Q: What does r2SCAN give for NaInHfF6 (P312)?
A: The unit cell volume is 162.5 Å³ and the number of atoms in the cell is 9.